Simulation summary

According to HISS, Fe2 Ge1 Hf1 (Fm3̄m) has a computed electronic band gap of 2.2 eV. According to HSE12s, the HgC₄N₂H₄Br₂ (100) surface (C2/m) (film thickness 11.9 Å) has a computed electronic band gap of 3.2 eV. According to hybrid DFT (HSE06), Mn2 S4 Sr1 (Fdd2) has a computed electronic band gap of 1.0 eV. According to hybrid DFT (HSE06), Eu1 Ge1 Li2 Se4 (I4̄2m) has a computed electronic band gap of 1.8 eV.